Computed values

When CsTa9W4GaBi4 [Pmma] is calculated with r²SCAN, the net moment is 0.00 μB/formula unit.
We ran r²SCAN on TaV2B4P [P-6m2] and found that its net moment is 0.00 μB/formula unit.
We ran r²SCAN on NaTa3O8 [I-4] and found that its net moment is 0.00 μB/formula unit.
We ran r2SCAN+U on FeGaO3 [P63/mmc] and found that its net moment is 0.00 μB/formula unit.